r2SCAN+U predicts that CaMn2(PO4)2 [C2/c] has a convex hull distance ΔE_hull of 5 meV/atom and a ρ of 3.40 g/cc.

r2SCAN+rVV10 gives Br1 Cd1 Cl1 O2 Pb2 [P-1, No. 2] a formation energy per atom of -1.40 eV per atom.

PBEsol gives Co2 Fe3 Mn1 Si2 [P-4m2, No. 115] a mixing energy relative to Mn2CoSi and Fe2CoSi in the F-43m structure of -6.731 meV/atom.

r²SCAN gives Ag4 Ba1 Ge2 Si2 Sr1 [Amm2, No. 38] (+4.5% (001) biaxial strain) a lowest q = 0 optical phonon frequency ν_opt (minus sign if imaginary) of 34.92 cm^-1.